DFT results

Compound; Symmetry; Functional; Remark; Result
TaV2MoP4; Pmm2; GGA-PBEsol; -; conventional cell volume (8 atoms) 111.0 Å³
KSiF5; P42/mmc; GGA-PBE; -; "unit-cell volume 280.1 Å³; number of formula units Z 2"
TaPt3; Fmmm; EAM (force field); -; "volume of the conventional unit cell (Z = 4) 255.5 Å³; volume per atom 15.97 Å³"
HfNb2MoS2; P4mm; MS2; -; "conventional cell volume (Z = 1) 104.9 Å³; volume per atom 17.49 Å³"
Na2CuAlSb2; P-4m2; r²SCAN; -; unit cell volume (Z = 1) 140.3 Å³
GaAl6P7; R3m; r²SCAN; -; unit cell volume (hexagonal axes, Z = 3) 858.9 Å³
Na2AgBr3; P-3m1; optB86b-vdW; -; volume of the conventional unit cell (Z = 2) 304.4 Å³
C22H12S4; C2/c; r2SCAN+rVV10; -; "conventional cell volume 1698 Å³; number of formula units Z 4; volume per atom 11.17 Å³"
RuCo6; Cmcm; PET-OMat-S (machine-learned potential); -; "volume of the unit cell 336.4 Å³; number of atoms in the cell 28"
Cs4Au2AsP; Amm2; r²SCAN; -; unit cell volume (16 atoms) 579.1 Å³
Na2Cu2TeO6; C2/m; r²SCAN; -; "volume of the conventional unit cell (Z = 2) 269.7 Å³; volume per atom 12.26 Å³"
Hf3VO8; Pmm2; LDA; -; conventional cell volume (12 atoms) 121.8 Å³
Cu3MnSe2S2; Cmm2; optB88-vdW; -; unit cell volume (16 atoms) 330.0 Å³
Li3FeF6 (lithium hexafluoroferrate); R3; r2SCAN+U; -; unit cell volume (hexagonal axes, Z = 3) 294.6 Å³
Sc3PtGa5; P-62m; mBEEF; -; "unit-cell volume 155.5 Å³; number of formula units Z 1"
Ti2Ta3C4F; P-3m1; r2SCAN+rVV10; -; "conventional cell volume 225.6 Å³; number of formula units Z 2; volume per atom 11.28 Å³"
RuRh4Ni; Pm; r²SCAN; -; "unit cell volume 79.88 Å³; number of formula units Z 1; volume per atom 13.31 Å³"
Sn9Si; I-4; r²SCAN; -; "unit-cell volume 670.9 Å³; number of atoms in the cell 20"
MgHg2Cd2Te5; I-4m2; r2SCAN+rVV10; -; "volume of the unit cell 688.0 Å³; number of atoms in the cell 20"
TaVO5; I4mm; GGA-PBE; -; "unit cell volume 242.2 Å³; number of atoms in the cell 14"
rhombohedral lanthanum gallate; R-3c; r²SCAN; -; "unit cell volume (hexagonal axes) 353.7 Å³; number of atoms in the cell 30"
pre-perovskite PTO; I4/m; GGA-PBE; -; unit cell volume (40 atoms) 611.6 Å³
Cr2Sn; I4/mmm; mBEEF; -; "cell volume V 83.61 Å³; number of formula units Z 2"
C11H18Cl2N4OZn; P-1; r2SCAN+rVV10; -; "unit cell volume 706.0 Å³; number of atoms in the cell 74; volume per atom 9.540 Å³"
KTiF2Cl2; P4/mmm; r2SCAN-L; -; cell volume V (Z = 1) 125.3 Å³
Mo2SSe3; P3m1; GFN1-xTB (tight binding); doubtful: it relaxed to a cell whose proportions differ from the given one's by over 8%; "unit cell volume 117.6 Å³; number of atoms in the cell 6"
CdHgS2; P4/mmm; LDA; -; "unit-cell volume 77.59 Å³; number of atoms in the cell 4; volume per atom 19.40 Å³"
Au4In3Sn3; P3m1; r²SCAN; -; "conventional cell volume 236.9 Å³; number of formula units Z 1; volume per atom 23.69 Å³"
LaF3 (lanthanum fluoride); P63/mmc; PET-MAD-S 1.6 (machine-learned potential); -; "volume of the conventional unit cell (8 atoms) 110.0 Å³; volume per atom 13.75 Å³"
In2Al3P2As3; Imm2; HSE06; -; unit cell volume (20 atoms) 476.8 Å³
Cs2RbNiCl6; Fm-3m; r2SCAN+U+rVV10; -; conventional cell volume (Z = 4) 1217 Å³
GeSiS3; Pc; r2SCAN+rVV10; -; "unit cell volume 483.4 Å³; number of formula units Z 4"